According to r2SCAN+rVV10, LaO (P63/m, no. 176) has an average La Bader charge of 1.44 e and an average O Bader charge of -1.44 e.

At the HSE06+D3(BJ) level, C4H10F4GeS2 (P21/c) shows a lowest q = 0 optical phonon frequency ν_opt (minus sign if imaginary) of 18.60 cm^-1.